DFT results

- Pm3̄m SrTiO₃ (100) on top of P4/nmm LaSF (001): r2SCAN+rVV10 interfacial work of separation 1.06 J m-2, shortest interfacial contact distance 2.53 Å, interface dipole (ID) -0.0939 eV
- I4/mmm Sr₄As₂O (001) on top of I4̄2d ZnGeAs₂ (100): r2SCAN+rVV10 interfacial work of separation 1.09 J m-2, shortest interfacial contact distance 2.36 Å, interface dipole (ID) -1.15 eV